First-principles data

DFT (PBEsol) run on Zr2Co2Cu (space group Immm, #71) finished: volume of the conventional unit cell = 149.0 Å³, number of atoms in the cell = 10
MACE-MPA-0 (machine-learned potential) run on TiMn2 Laves phase finished: volume of the conventional unit cell (Z = 4) = 152.1 Å³